{"compound": "MnRu5Si4", "space_group": "P4/mmm", "method": "DFT-r2SCAN", "manganese electric field gradient (Vzz) [×10²¹ V/m²]": 1.72, "Mn-site field-gradient asymmetry parameter": 0.10, "magnitude of the Mn quadrupole coupling constant [MHz]": 13.8, "highest nuclear quadrupole resonance frequency of manganese [MHz]": 4.12}
{"compound": "InCu2SrS4", "space_group": "I-42m", "method": "DFT-r2SCAN", "sulfur electric field gradient (Vzz) [×10²¹ V/m²]": -10.2, "S-site field-gradient asymmetry parameter": 0.11, "magnitude of the S quadrupole coupling constant [MHz]": 17.0, "highest nuclear quadrupole resonance frequency of sulfur [MHz]": 8.54}
{"compound": "PuCdRb2O6", "space_group": "Fm-3m", "method": "DFT-r2SCAN", "rubidium electric field gradient (Vzz) [×10²¹ V/m²]": 0.00, "cadmium electric field gradient (Vzz) [×10²¹ V/m²]": 0.00, "plutonium electric field gradient (Vzz) [×10²¹ V/m²]": 0.00, "oxygen electric field gradient (Vzz) [×10²¹ V/m²]": 8.68, "O-site field-gradient asymmetry parameter": 0.00, "magnitude of the O quadrupole coupling constant [MHz]": 5.37}
{"compound": "tetragonal thallium monoselenide", "method": "r²SCAN+rVV10", "selenium electric field gradient (Vzz) [×10²¹ V/m²]": -24.7, "Se-site field-gradient asymmetry parameter": 0.41}
{"compound": "YInB2O6", "space_group": "R-3", "method": "DFT-r2SCAN", "boron electric field gradient (Vzz) [×10²¹ V/m²]": 2.75, "B-site field-gradient asymmetry parameter": 0.00, "magnitude of the B quadrupole coupling constant [MHz]": 2.70, "highest nuclear quadrupole resonance frequency of boron [MHz]": 1.35, "oxygen electric field gradient (Vzz) [×10²¹ V/m²]": -6.57, "O-site field-gradient asymmetry parameter": 0.79}
{"compound": "GeSbSe", "space_group": "Pnna", "method": "r²SCAN+rVV10", "antimony electric field gradient (Vzz) [×10²¹ V/m²]": -19.4, "Sb-site field-gradient asymmetry parameter": 0.24, "magnitude of the Sb quadrupole coupling constant [MHz]": 255, "highest nuclear quadrupole resonance frequency of antimony [MHz]": 75.7, "selenium electric field gradient (Vzz) [×10²¹ V/m²]": -36.9, "Se-site field-gradient asymmetry parameter": 0.37}
{"compound": "Ag2La2Ca", "space_group": "P4/mbm", "method": "DFT-r2SCAN", "calcium electric field gradient (Vzz) [×10²¹ V/m²]": 1.26, "Ca-site field-gradient asymmetry parameter": 0.00, "magnitude of the Ca quadrupole coupling constant [MHz]": 1.24, "highest nuclear quadrupole resonance frequency of calcium [MHz]": 0.266, "lanthanum electric field gradient (Vzz) [×10²¹ V/m²]": -3.41, "La-site field-gradient asymmetry parameter": 0.21}
{"compound": "RaV12S16", "space_group": "Cm", "method": "DFT-r2SCAN", "radium electric field gradient (Vzz) [×10²¹ V/m²]": 29.0, "Ra-site field-gradient asymmetry parameter": 0.04}
{"compound": "BiRbFr2Br6", "space_group": "P2_1/c", "method": "r²SCAN+rVV10", "bismuth electric field gradient (Vzz) [×10²¹ V/m²]": -2.54, "Bi-site field-gradient asymmetry parameter": 0.60, "magnitude of the Bi quadrupole coupling constant [MHz]": 25.9, "highest nuclear quadrupole resonance frequency of bismuth [MHz]": 4.19}
{"compound": "Sn2InTe3", "space_group": "Immm", "method": "r²SCAN+rVV10", "indium electric field gradient (Vzz) [×10²¹ V/m²]": -0.72, "In-site field-gradient asymmetry parameter": 0.22, "magnitude of the In quadrupole coupling constant [MHz]": 13.3, "highest nuclear quadrupole resonance frequency of indium [MHz]": 2.22, "tin electric field gradient (Vzz) [×10²¹ V/m²]": 0.49, "Sn-site field-gradient asymmetry parameter": 0.12}
{"compound": "MnPb5S6", "space_group": "C2/m", "method": "r²SCAN+rVV10", "manganese electric field gradient (Vzz) [×10²¹ V/m²]": 2.93, "Mn-site field-gradient asymmetry parameter": 0.02, "magnitude of the Mn quadrupole coupling constant [MHz]": 23.4, "highest nuclear quadrupole resonance frequency of manganese [MHz]": 7.01}
{"compound": "SnIn4Co2Zr4", "space_group": "P2/m", "method": "DFT-r2SCAN", "cobalt electric field gradient (Vzz) [×10²¹ V/m²]": -5.63, "Co-site field-gradient asymmetry parameter": 1, "magnitude of the Co quadrupole coupling constant [MHz]": 57.1, "highest nuclear quadrupole resonance frequency of cobalt [MHz]": 10.9, "tin electric field gradient (Vzz) [×10²¹ V/m²]": -19.3, "Sn-site field-gradient asymmetry parameter": 0.52}
{"compound": "gallium tantalate (GaTaO4)", "space_group": "Pbcn", "method": "DFT-r2SCAN", "gallium electric field gradient (Vzz) [×10²¹ V/m²]": -1.96, "Ga-site field-gradient asymmetry parameter": 0.73, "magnitude of the Ga quadrupole coupling constant [MHz]": 8.09, "highest nuclear quadrupole resonance frequency of gallium [MHz]": 4.39, "tantalum electric field gradient (Vzz) [×10²¹ V/m²]": -8.67, "Ta-site field-gradient asymmetry parameter": 0.58}
{"compound": "GeOSe", "space_group": "P2_1/c", "method": "r²SCAN+rVV10", "germanium electric field gradient (Vzz) [×10²¹ V/m²]": -2.92, "Ge-site field-gradient asymmetry parameter": 0.20, "magnitude of the Ge quadrupole coupling constant [MHz]": 13.8, "highest nuclear quadrupole resonance frequency of germanium [MHz]": 2.30, "oxygen electric field gradient (Vzz) [×10²¹ V/m²]": 12.1, "O-site field-gradient asymmetry parameter": 0.51}
{"compound": "SrPtSi2", "space_group": "R-3m", "method": "DFT-r2SCAN", "strontium electric field gradient (Vzz) [×10²¹ V/m²]": 2.12, "Sr-site field-gradient asymmetry parameter": 0.00, "magnitude of the Sr quadrupole coupling constant [MHz]": 15.7, "highest nuclear quadrupole resonance frequency of strontium [MHz]": 2.61, "Si-site field-gradient asymmetry parameter": 0.00}
{"compound": "Zn3NaCsO4", "space_group": "Cm", "method": "DFT-r2SCAN", "cesium electric field gradient (Vzz) [×10²¹ V/m²]": -5.55, "Cs-site field-gradient asymmetry parameter": 0.43, "magnitude of the Cs quadrupole coupling constant [MHz]": 0.460, "highest nuclear quadrupole resonance frequency of cesium [MHz]": 0.097, "sodium electric field gradient (Vzz) [×10²¹ V/m²]": 2.33, "Na-site field-gradient asymmetry parameter": 0.21}
{"compound": "SnAl6Ga12", "space_group": "R-3m", "method": "DFT-r2SCAN", "aluminum electric field gradient (Vzz) [×10²¹ V/m²]": -0.62, "Al-site field-gradient asymmetry parameter": 0.87, "magnitude of the Al quadrupole coupling constant [MHz]": 2.19, "highest nuclear quadrupole resonance frequency of aluminum [MHz]": 0.591, "tin electric field gradient (Vzz) [×10²¹ V/m²]": -0.42, "Sn-site field-gradient asymmetry parameter": 0.00}
{"compound": "Zn2RuCa2", "space_group": "Immm", "method": "DFT-r2SCAN", "calcium electric field gradient (Vzz) [×10²¹ V/m²]": -2.20, "Ca-site field-gradient asymmetry parameter": 0.92, "magnitude of the Ca quadrupole coupling constant [MHz]": 2.17, "highest nuclear quadrupole resonance frequency of calcium [MHz]": 0.423, "ruthenium electric field gradient (Vzz) [×10²¹ V/m²]": 5.83, "Ru-site field-gradient asymmetry parameter": 0.27}
{"compound": "Cu2ZnInSe4", "space_group": "I-42m", "method": "DFT-r2SCAN", "copper electric field gradient (Vzz) [×10²¹ V/m²]": 0.45, "Cu-site field-gradient asymmetry parameter": 0.00, "magnitude of the Cu quadrupole coupling constant [MHz]": 2.38, "highest nuclear quadrupole resonance frequency of copper [MHz]": 1.19, "zinc electric field gradient (Vzz) [×10²¹ V/m²]": -0.70, "Zn-site field-gradient asymmetry parameter": 0.00}
{"compound": "C5H5AgO4", "space_group": "C2/c", "method": "r²SCAN+rVV10", "silver electric field gradient (Vzz) [×10²¹ V/m²]": -11.2, "Ag-site field-gradient asymmetry parameter": 1}
{"compound": "Sn2In3PtY3", "space_group": "P-62m", "method": "DFT-r2SCAN", "yttrium electric field gradient (Vzz) [×10²¹ V/m²]": 0.95, "Y-site field-gradient asymmetry parameter": 0.81, "indium electric field gradient (Vzz) [×10²¹ V/m²]": -10.8, "In-site field-gradient asymmetry parameter": 0.16, "magnitude of the In quadrupole coupling constant [MHz]": 201, "highest nuclear quadrupole resonance frequency of indium [MHz]": 33.4}
{"compound": "SnAu4La2Sb", "space_group": "P-3m1", "method": "DFT-r2SCAN", "antimony electric field gradient (Vzz) [×10²¹ V/m²]": -22.3, "Sb-site field-gradient asymmetry parameter": 0.00, "magnitude of the Sb quadrupole coupling constant [MHz]": 293, "highest nuclear quadrupole resonance frequency of antimony [MHz]": 87.8}
{"compound": "Cd2SrTl3F9", "space_group": "P-3m1", "method": "DFT-r2SCAN", "strontium electric field gradient (Vzz) [×10²¹ V/m²]": -8.44, "Sr-site field-gradient asymmetry parameter": 0.00, "magnitude of the Sr quadrupole coupling constant [MHz]": 62.3, "highest nuclear quadrupole resonance frequency of strontium [MHz]": 10.4, "cadmium electric field gradient (Vzz) [×10²¹ V/m²]": 2.58, "Cd-site field-gradient asymmetry parameter": 0.00}
{"compound": "CuCa2", "space_group": "Pnma", "method": "DFT-r2SCAN", "copper electric field gradient (Vzz) [×10²¹ V/m²]": -1.76, "Cu-site field-gradient asymmetry parameter": 0.09, "magnitude of the Cu quadrupole coupling constant [MHz]": 9.35, "highest nuclear quadrupole resonance frequency of copper [MHz]": 4.68}
{"compound": "HfMnKS3", "space_group": "Cmcm", "method": "DFT-r2SCAN", "potassium electric field gradient (Vzz) [×10²¹ V/m²]": 1.17, "K-site field-gradient asymmetry parameter": 0.38, "magnitude of the K quadrupole coupling constant [MHz]": 1.71, "highest nuclear quadrupole resonance frequency of potassium [MHz]": 0.877, "manganese electric field gradient (Vzz) [×10²¹ V/m²]": -4.32, "Mn-site field-gradient asymmetry parameter": 0.05}
{"compound": "InAu5", "space_group": "Cmmm", "method": "DFT-r2SCAN", "indium electric field gradient (Vzz) [×10²¹ V/m²]": 0.91, "In-site field-gradient asymmetry parameter": 0.86, "magnitude of the In quadrupole coupling constant [MHz]": 17.0, "highest nuclear quadrupole resonance frequency of indium [MHz]": 2.65}
{"compound": "MnAg2GeS4", "space_group": "I-42m", "method": "DFT-r2SCAN", "silver electric field gradient (Vzz) [×10²¹ V/m²]": -5.63, "Ag-site field-gradient asymmetry parameter": 0.00, "manganese electric field gradient (Vzz) [×10²¹ V/m²]": 4.11, "Mn-site field-gradient asymmetry parameter": 0.00, "magnitude of the Mn quadrupole coupling constant [MHz]": 32.8, "highest nuclear quadrupole resonance frequency of manganese [MHz]": 9.83}
{"compound": "HoMn2Si2", "space_group": "I4/mmm", "method": "DFT-r2SCAN", "manganese electric field gradient (Vzz) [×10²¹ V/m²]": 0.82, "Mn-site field-gradient asymmetry parameter": 0.00, "magnitude of the Mn quadrupole coupling constant [MHz]": 6.53, "highest nuclear quadrupole resonance frequency of manganese [MHz]": 1.96, "silicon electric field gradient (Vzz) [×10²¹ V/m²]": 1.75, "Si-site field-gradient asymmetry parameter": 0.00}
{"compound": "Ni8Zr3Sc", "space_group": "R3m", "method": "DFT-r2SCAN", "scandium electric field gradient (Vzz) [×10²¹ V/m²]": -0.47, "Sc-site field-gradient asymmetry parameter": 0.00, "magnitude of the Sc quadrupole coupling constant [MHz]": 2.51, "highest nuclear quadrupole resonance frequency of scandium [MHz]": 0.537}
{"compound": "Ni3K2F8", "space_group": "C2/m", "method": "r²SCAN+U", "potassium electric field gradient (Vzz) [×10²¹ V/m²]": -2.90, "K-site field-gradient asymmetry parameter": 0.39, "magnitude of the K quadrupole coupling constant [MHz]": 4.23, "highest nuclear quadrupole resonance frequency of potassium [MHz]": 2.17}
{"compound": "ScMg2Cu", "space_group": "Cmcm", "method": "DFT-r2SCAN", "scandium electric field gradient (Vzz) [×10²¹ V/m²]": 2.62, "Sc-site field-gradient asymmetry parameter": 0.76, "magnitude of the Sc quadrupole coupling constant [MHz]": 13.9, "highest nuclear quadrupole resonance frequency of scandium [MHz]": 2.80, "magnesium electric field gradient (Vzz) [×10²¹ V/m²]": -0.86, "Mg-site field-gradient asymmetry parameter": 0.29}
{"compound": "Ni8Co2Ge", "space_group": "C2/m", "method": "DFT-r2SCAN", "cobalt electric field gradient (Vzz) [×10²¹ V/m²]": 1.67, "Co-site field-gradient asymmetry parameter": 0.27, "magnitude of the Co quadrupole coupling constant [MHz]": 16.9, "highest nuclear quadrupole resonance frequency of cobalt [MHz]": 3.60, "germanium electric field gradient (Vzz) [×10²¹ V/m²]": -0.75, "Ge-site field-gradient asymmetry parameter": 0.01}